Calculated properties

Task: estimate the LDA result for E-phase TiNiSi.
Answer: unit cell volume (12 atoms) 149.6 Å³

Task: estimate the r²SCAN result for SrMg₄S₅ [No. 12].
Answer: unit cell volume (Z = 2) 392.2 Å³

Task: estimate the r²SCAN+rVV10 result for cesium magnesium trichloride (CsMgCl₃) [No. 194].
Answer: cell volume 274.0 Å³, number of formula units Z 2 and volume per atom 27.40 Å³

Task: estimate the GGA-PBEsol result for Ra₂AuO₃ [No. 71].
Answer: cell volume V 231.1 Å³ and number of atoms in the cell 12

Task: estimate the PET-MAD-S 1.6 (machine-learned potential) result for SrGeBr6 [Fm-3m].
Answer: volume of the unit cell 1326 Å³ and number of formula units Z 4

Task: estimate the vdW-DF-cx result for AgAsSe₂ [No. 166].
Answer: volume of the conventional unit cell (hexagonal axes) 250.7 Å³ and number of atoms in the cell 12

Q: What does GGA-PBEsol give for Ni₄TiSnO₈ [No. 216] (remark: not the ground state)?
A: The unit cell volume is 588.3 Å³, the number of atoms in the cell is 56 and the volume per atom is 10.51 Å³.

Q: What does r²SCAN give for Ti₃Ta₃C₄N₂ [No. 164]?
A: The volume of the conventional unit cell (Z = 1) is 125.3 Å³.

Task: estimate the HISS result for Rb3La3S3Te2Se [Cm].
Answer: unit cell volume (Z = 2) 827.4 Å³ and volume per atom 34.47 Å³

Task: estimate the PET-MAD-S 1.6 (machine-learned potential) result for ordered In₀.₅Al₀.₅N [No. 26].
Answer: unit-cell volume 101.9 Å³, number of atoms in the cell 8 and volume per atom 12.74 Å³

Q: What does optB88-vdW give for HfRu₂Ga [No. 123]?
A: The unit cell volume is 61.87 Å³ and the number of atoms in the cell is 4.

Q: What does r²SCAN give for ditungsten boride (W₂B) [No. 63]?
A: The volume of the conventional unit cell (12 atoms) is 146.9 Å³ and the volume per atom is 12.24 Å³.

Task: estimate the rev-vdW-DF2 result for carbon tetraiodide (CI₄) [No. 36].
Answer: cell volume 773.5 Å³ and number of atoms in the cell 20

Q: What does SevenNet-0+D3(BJ) (machine-learned potential) give for ScInO₃ [No. 62]?
A: The unit-cell volume (20 atoms) is 242.5 Å³ and the volume per atom is 12.13 Å³.

Q: What does r²SCAN give for YZrRe₃Os [No. 186]?
A: The volume of the conventional unit cell (Z = 2) is 213.0 Å³.

Q: What does r²SCAN give for KGd2H2S2 [R-3m]?
A: The unit cell volume (hexagonal axes, 21 atoms) is 425.0 Å³.